First-principles data

Calculations on Na2O2 (P63/mmc) with rev-vdW-DF2 yield a theoretical band gap of 1.77 eV.

With G0W0 with spin-orbit coupling, we obtain for As4Sr3 (Fdd2) a theoretical band gap of 1.31 eV.

Calculations on AuLi3 (Fm-3m) with r2SCAN yield a theoretical band gap of 0.00 eV.

Calculations on MoPd5 (Cmmm) with r2SCAN+rVV10 yield a theoretical band gap of 0.00 eV.

Calculations on AuPSi (R3m) with GW (G0W0 from HSE06) yield a theoretical band gap of 1.56 eV.

Calculations on AsLa2N (P2/c) with HSE06 yield a theoretical band gap of 0.74 eV.

With HSE06, we obtain for Sc2AlF9 (P-3m1) a theoretical band gap of 8.98 eV.

With HSE06, we obtain for Al5As5GaSb (P3m1) ((0001) plane strained biaxially by -3%) a theoretical band gap of 0.80 eV.

With HSE06, we obtain for F8Sr2U (C2/m) a theoretical band gap of 3.74 eV.

Calculations on Al4O12Si3 (C2/m) with HSE06 yield a theoretical band gap of 6.64 eV.

With evGW0@r2SCAN, we obtain for BaO4PbSn (Cmc21) a theoretical band gap of 4.08 eV.

Calculations on RbGdFeO3 (P21/m) with HSE06 yield a theoretical band gap of 2.50 eV.